crystal	symmetry	functional	result
ZnTl3Na3Br8	R-3m	r2SCAN+rVV10	mean atoms-in-molecules (AIM) basin volume for Na 9.6 Å^3; mean atoms-in-molecules (AIM) basin volume for Tl 32.4 Å^3; mean atoms-in-molecules (AIM) basin volume for Zn 11.9 Å^3; mean atoms-in-molecules (AIM) basin volume for Br 38.5 Å^3
Sn5Rh3La2	Ibam	r²SCAN	mean atoms-in-molecules (AIM) basin volume for La 23.1 Å^3; mean atoms-in-molecules (AIM) basin volume for Rh 22.3 Å^3; mean atoms-in-molecules (AIM) basin volume for Sn 22.9 Å^3
IrLaPN	P4/nmm	r²SCAN	mean atoms-in-molecules (AIM) basin volume for La 19.9 Å^3; mean atoms-in-molecules (AIM) basin volume for Ir 17.5 Å^3; mean atoms-in-molecules (AIM) basin volume for P 10.6 Å^3; mean atoms-in-molecules (AIM) basin volume for N 15.5 Å^3
YLa3	C2/m	r²SCAN	mean atoms-in-molecules (AIM) basin volume for La 37.4 Å^3; mean atoms-in-molecules (AIM) basin volume for Y 33.4 Å^3
AuPd6Ba2Si	C2/m	r²SCAN	mean atoms-in-molecules (AIM) basin volume for Ba 26.0 Å^3; mean atoms-in-molecules (AIM) basin volume for Pd 21.3 Å^3; mean atoms-in-molecules (AIM) basin volume for Au 25.3 Å^3; mean atoms-in-molecules (AIM) basin volume for Si 12.5 Å^3
CoCrV	P4/nmm	r²SCAN	mean atoms-in-molecules (AIM) basin volume for V 10.5 Å^3; mean atoms-in-molecules (AIM) basin volume for Cr 12.9 Å^3; mean atoms-in-molecules (AIM) basin volume for Co 13.1 Å^3
Ru4Zr3Sc	Pmmm	r²SCAN	mean atoms-in-molecules (AIM) basin volume for Sc 10.1 Å^3; mean atoms-in-molecules (AIM) basin volume for Zr 13.0 Å^3; mean atoms-in-molecules (AIM) basin volume for Ru 21.9 Å^3
Pd4AuSn	C2/m	r²SCAN	mean atoms-in-molecules (AIM) basin volume for Pd 15.8 Å^3; mean atoms-in-molecules (AIM) basin volume for Au 17.7 Å^3; mean atoms-in-molecules (AIM) basin volume for Sn 15.5 Å^3
Li2LaTcN4	Pmn21	r²SCAN	mean atoms-in-molecules (AIM) basin volume for Li 3.1 Å^3; mean atoms-in-molecules (AIM) basin volume for La 19.9 Å^3; mean atoms-in-molecules (AIM) basin volume for Tc 11.7 Å^3; mean atoms-in-molecules (AIM) basin volume for N 16.4 Å^3
Zn5Au4Co	P4/mmm	r²SCAN	mean atoms-in-molecules (AIM) basin volume for Co 12.8 Å^3; mean atoms-in-molecules (AIM) basin volume for Au 19.8 Å^3; mean atoms-in-molecules (AIM) basin volume for Zn 11.5 Å^3
ZrPd4In3	P4/mmm	r²SCAN	mean atoms-in-molecules (AIM) basin volume for Zr 13.4 Å^3; mean atoms-in-molecules (AIM) basin volume for Pd 19.3 Å^3; mean atoms-in-molecules (AIM) basin volume for In 17.0 Å^3
SrPt2InSb	P21/m	r²SCAN	mean atoms-in-molecules (AIM) basin volume for Sr 19.1 Å^3; mean atoms-in-molecules (AIM) basin volume for Pt 26.6 Å^3; mean atoms-in-molecules (AIM) basin volume for In 20.9 Å^3; mean atoms-in-molecules (AIM) basin volume for Sb 22.7 Å^3
Ga4Mg7Sr3	C2/m	r²SCAN	mean atoms-in-molecules (AIM) basin volume for Sr 21.3 Å^3; mean atoms-in-molecules (AIM) basin volume for Mg 12.9 Å^3; mean atoms-in-molecules (AIM) basin volume for Ga 49.4 Å^3
tetragonal SnCsI3	-	r2SCAN+rVV10	mean atoms-in-molecules (AIM) basin volume for Cs 43.8 Å^3; mean atoms-in-molecules (AIM) basin volume for Sn 24.1 Å^3; mean atoms-in-molecules (AIM) basin volume for I 53.2 Å^3
VSnTe4	C2/m	r2SCAN+rVV10	mean atoms-in-molecules (AIM) basin volume for Sn 20.8 Å^3; mean atoms-in-molecules (AIM) basin volume for V 11.8 Å^3; mean atoms-in-molecules (AIM) basin volume for Te 35.8 Å^3
NiHfB3	Cmcm	r²SCAN	mean atoms-in-molecules (AIM) basin volume for Hf 10.8 Å^3; mean atoms-in-molecules (AIM) basin volume for Ni 10.3 Å^3; mean atoms-in-molecules (AIM) basin volume for B 8.4 Å^3
Al5Co4Nb	P4/mmm	r²SCAN	mean atoms-in-molecules (AIM) basin volume for Nb 18.0 Å^3; mean atoms-in-molecules (AIM) basin volume for Co 18.4 Å^3; mean atoms-in-molecules (AIM) basin volume for Al 6.5 Å^3
In3AgRh2Y3	P-62m	r²SCAN	mean atoms-in-molecules (AIM) basin volume for Y 15.9 Å^3; mean atoms-in-molecules (AIM) basin volume for Rh 26.9 Å^3; mean atoms-in-molecules (AIM) basin volume for Ag 22.5 Å^3; mean atoms-in-molecules (AIM) basin volume for In 24.0 Å^3
Pu3Ga4Al7	C2/m	r²SCAN	mean atoms-in-molecules (AIM) basin volume for Pu 22.3 Å^3; mean atoms-in-molecules (AIM) basin volume for Ga 24.7 Å^3; mean atoms-in-molecules (AIM) basin volume for Al 14.2 Å^3
NdMoO4Cl	Pbam	r²SCAN	mean atoms-in-molecules (AIM) basin volume for Nd 16.6 Å^3; mean atoms-in-molecules (AIM) basin volume for Mo 11.2 Å^3; mean atoms-in-molecules (AIM) basin volume for O 17.0 Å^3; mean atoms-in-molecules (AIM) basin volume for Cl 32.3 Å^3
Ga4Cu2Hf3	C2/m	r²SCAN	mean atoms-in-molecules (AIM) basin volume for Hf 15.0 Å^3; mean atoms-in-molecules (AIM) basin volume for Cu 15.2 Å^3; mean atoms-in-molecules (AIM) basin volume for Ga 17.8 Å^3
AuPd9Ti2	P4/mmm	r²SCAN	mean atoms-in-molecules (AIM) basin volume for Ti 9.5 Å^3; mean atoms-in-molecules (AIM) basin volume for Pd 16.0 Å^3; mean atoms-in-molecules (AIM) basin volume for Au 17.8 Å^3
AgPdY2	P2_1/m	r²SCAN	mean atoms-in-molecules (AIM) basin volume for Y 17.1 Å^3; mean atoms-in-molecules (AIM) basin volume for Pd 30.4 Å^3; mean atoms-in-molecules (AIM) basin volume for Ag 29.3 Å^3
Rh2CuSe4	C2/m	r²SCAN	mean atoms-in-molecules (AIM) basin volume for Cu 11.5 Å^3; mean atoms-in-molecules (AIM) basin volume for Rh 15.4 Å^3; mean atoms-in-molecules (AIM) basin volume for Se 22.1 Å^3
SrCa2PdPt8	R-3m	r²SCAN	mean atoms-in-molecules (AIM) basin volume for Sr 16.8 Å^3; mean atoms-in-molecules (AIM) basin volume for Ca 12.9 Å^3; mean atoms-in-molecules (AIM) basin volume for Pd 18.7 Å^3; mean atoms-in-molecules (AIM) basin volume for Pt 20.3 Å^3
Al2GaZn	P6_3/mmc	r²SCAN	mean atoms-in-molecules (AIM) basin volume for Zn 16.9 Å^3; mean atoms-in-molecules (AIM) basin volume for Ga 18.5 Å^3; mean atoms-in-molecules (AIM) basin volume for Al 13.9 Å^3
TaTiB4	Immm	r²SCAN	mean atoms-in-molecules (AIM) basin volume for Ti 8.3 Å^3; mean atoms-in-molecules (AIM) basin volume for Ta 11.3 Å^3; mean atoms-in-molecules (AIM) basin volume for B 8.3 Å^3
NaInTe	Cmcm	r2SCAN+rVV10	mean atoms-in-molecules (AIM) basin volume for Na 10.7 Å^3; mean atoms-in-molecules (AIM) basin volume for In 30.1 Å^3; mean atoms-in-molecules (AIM) basin volume for Te 53.2 Å^3
PuNaH2Br8	P-1	r2SCAN+rVV10	mean atoms-in-molecules (AIM) basin volume for Na 9.3 Å^3; mean atoms-in-molecules (AIM) basin volume for Pu 18.0 Å^3; mean atoms-in-molecules (AIM) basin volume for H 5.5 Å^3; mean atoms-in-molecules (AIM) basin volume for Br 39.0 Å^3
Pt5Fe3	Cmmm	r²SCAN	mean atoms-in-molecules (AIM) basin volume for Fe 9.9 Å^3; mean atoms-in-molecules (AIM) basin volume for Pt 17.0 Å^3
Ni(UO2)2(AsO4)2·12H2O	P-1	r2SCAN+U+rVV10	mean atoms-in-molecules (AIM) basin volume for Ni 9.0 Å^3; mean atoms-in-molecules (AIM) basin volume for U 14.9 Å^3; mean atoms-in-molecules (AIM) basin volume for H 1.9 Å^3; mean atoms-in-molecules (AIM) basin volume for As 7.9 Å^3; mean atoms-in-molecules (AIM) basin volume for O 17.6 Å^3
C3H7N2NaO5	P2_12_12_1	r2SCAN+rVV10	mean atoms-in-molecules (AIM) basin volume for Na 8.8 Å^3; mean atoms-in-molecules (AIM) basin volume for C 7.1 Å^3; mean atoms-in-molecules (AIM) basin volume for O 16.1 Å^3; mean atoms-in-molecules (AIM) basin volume for N 8.9 Å^3; mean atoms-in-molecules (AIM) basin volume for H 4.4 Å^3